Calculated properties

r2SCAN predicts that As on Ge's site next to a vacancy of Ge in rutile GeO2 (P42/mnm) (remark: As_Ge–v_Ge can rearrange into a lower defect) has a lowest energy found relative to the nearest pair (charge -3, 4.41 Å apart) of 1.02 eV.
r2SCAN gives a B-on-Ga substitution next to a Sc-on-Ga substitution in alpha-gallium mononitride a lowest energy found relative to the nearest pair (charge 0, 4.5 Å apart) of 0.13 eV.
r2SCAN gives Al on In's site next to W on In's site in bixbyite In2O3 (Ia-3) a lowest energy found relative to the nearest pair (charge +3, 5.08 Å apart) of 0.40 eV and a lowest energy found relative to the nearest pair (charge +3, 5.13 Å apart) of 0.36 eV.